First-principles data

Q: What does r2SCAN give for AgZn2GaS4 [I-42m] (absolute temperature 300 K)?
A: The frequency below which heat is carried in 100 nm grains (50%) is 54 cm-1 and the frequency below which heat is carried in 100 nm grains (90%) is 132 cm-1.

Task: estimate the PBEsol result for gamma-MoC ((10-10)-plane biaxial strain: +2%).
Answer: lowest optical phonon at the zone centre (negative if imaginary) 491.5 cm⁻¹

Task: estimate the r2SCAN+rVV10 result for Ba2YInSe5 [Cmc21].
Answer: energy above hull 0.0 meV/atom, cohesive energy 4.71 eV/atom and density 5.42 g/cm³

Q: What does r2SCAN give for Ti4FeCo3 [I4/mmm] (I4/mmm-ordered, unlike-pair fraction 50%)?
A: The density of states within about 0.4 eV of the Fermi level is 0.553 states/eV per atom, the spin polarisation near the Fermi level is 60.51 % and the largest spin moment on one atom is 1.268 μB.

Task: estimate the r2SCAN shifted to the HSE06 gap result for Mg10Si3O14F4 [Pnnm].
Answer: refractive index at long wavelengths 1.60, electronic permittivity 2.57, refractive index at 589 nm 1.61, birefringence at long wavelengths 0.009, birefringence at 589 nm 0.009 and Abbe number 85

Q: What does r2SCAN give for U2Ir2Sn [P4/mbm] (remark: doubtful: it includes the strain energy of another functional's geometry)?
A: The energy of formation is -0.65 eV/atom.

Q: What does r2SCAN with HSE06 band edges give for a Zn-site vacancy in CuZn3InS5 [P1] (1a (0.99, 0.4, 0.79)) (remark: further charges may be stable)?
A: The unpaired electrons (charge 0) is 0.00, the unpaired electrons (charge -1) is 1 and the unpaired electrons (charge -2) is 0.00.

Q: What does r2SCAN give for GdPu2H8 [Immm]?
A: The mean Bader charge (Gd) is 1.82 e, the mean Bader charge (Pu) is 1.59 e and the mean Bader charge (H) is -0.62 e.

Task: estimate the r2SCAN+rVV10 with HSE06 band edges result for the I4/mmm Cs2HgO2(001)/P42/mnm MgF2(100) heterojunction.
Answer: valence offset (film less substrate) 8.00 eV and conduction offset (film less substrate) 1.78 eV

Q: What does r2SCAN+rVV10 give for C5H10Cl2CuN4 [P-1]?
A: The energy of formation is -0.16 eV/atom.

Q: What does mBEEF give for LaFeSi3 [I4mm]?
A: The energy of formation is -0.43 eV/atom.

Task: estimate the r2SCAN + spin-orbit coupling result for electrons as charge carriers in Ta2NiSe7 [C2/m] (remark: The undoped crystal's own electrons and holes change the coefficient by 10 μV/K or more up to 10²⁰ per cm³ at 300 K, up to 10²⁰ at 600 K and up to 10²¹ at 900 K, and the second set's often at heavier doping and lower temperature too. Those values, of which some even have their sign reversed, hang on the overlap, and on giving electrons and holes the same relaxation time. r2SCAN can close a real gap. HSE06 gives these bands no gap).
Answer: Seebeck coefficient at 300 K (doping 1e+18 per cm³) -6 μV/K, Seebeck coefficient at 300 K (doping 1e+19 per cm³) -6 μV/K, Seebeck coefficient at 300 K (doping 1e+20 per cm³) -6 μV/K and Seebeck coefficient at 300 K (doping 1e+21 per cm³) -30 μV/K

Q: What does r2SCAN give for tetragonal MgH2?
A: The elastic constant (C11) is 76.7 GPa, the elastic constant (C12) is 37.9 GPa, the elastic constant (C13) is 29.0 GPa, the elastic constant (C33) is 141 GPa, the elastic constant (C44) is 40.4 GPa and the elastic constant (C66) is 55.1 GPa.

Q: What does r2SCAN give for SmIr2Ge2 [P4/nmm]?
A: The energy of formation is -0.86 eV/atom.

Task: estimate the HSE06 result for CuH4P2O6 [P21/c].
Answer: sizes of the largest moments within atomic spheres (Cu) 0.79 μB

Task: estimate the r2SCAN+U result for CdCoPuO6 [P-31c].
Answer: mean Bader basin volume (Cd) 14.2 Å³, mean Bader basin volume (Co) 7.2 Å³, mean Bader basin volume (Pu) 13.1 Å³ and mean Bader basin volume (O) 12.6 Å³